With HSE06, we obtain for LiTlFe2Cl8 in C2/m a calculated band gap of 3.24 eV.

With HSE06 with spin–orbit coupling, we obtain for ZnGa2Te3S in #1 an undoped electrical conductivity over relaxation time at 900 K of 0.00012 ×10¹⁸ per Ω m s.

Calculations on Pt8In2As in P4/mmm with r²SCAN yield a 1D u_rms(Pt) at 0 K of 0.031 angstrom, a 1D u_rms(In) at 0 K of 0.035 angstrom and a 1D u_rms(As) at 0 K of 0.037 angstrom.

With r²SCAN, we obtain for Ba2Pt3CuGe4 in #115 a Cu–Ge nearest-neighbor distance of 2.56 angstrom, a Pt–Ge nearest-neighbor distance of 2.56 angstrom and a Ba–Pt nearest-neighbor distance of 3.39 angstrom.